* RbPN2 (I4/mcm): DFT-r2SCAN volumetric mass density 2.880 g/cm^3, average nearest-neighbor distance 1.916 Å, cell parameter a 6.688 Å, lattice parameter c 7.448 Å, mean N NN distance 1.511 Å, mean P NN distance 1.511 Å
* CoSb₂O₄(210) (P4₂/m), 2 O (out of SbO₂) termination above Sb (out of SbO₂), Sb (out of SbO₂), O, O (out of SbO₂) and 2 Co, from the bulk band edges: r2SCAN+U surface EA 3.92 eV
* Pb₆CdTeO₁₀(001) (C222₁), a half-occupied layer of O termination above O and PbTe, from the bulk band edges: DFT-r2SCAN surface ionization potential 6.45 eV
* In2GaAs2Sb (I-4m2), (100) surface, 10.7 Å film: DFT-PBEsol theoretical band gap 0.37 eV
* amorphous B45Si39H16 at 1.946 g/cm³: r2SCAN+rVV10 (remark: a learned potential made the glass; this method failed its lab check; its conductivities tend to be low) κAF(300 K) 0.530 W/m-K, thermal diffusivity (300 K) 0.299 mm²/s
* SnCdTeSe (P4/mmm), at 3 GPa: DFT (LDA) theoretical band gap 0.00 eV
* Ga₄Bi (Imma): DFT-r2SCAN average volume per atom 21.2 A^3/atom
* BaMo2O4 (Fd-3m): r2SCAN+U volumetric mass density 6.11 g/cm^3, signed distance to the hull of all other phases (positive above) 104 meV atom⁻¹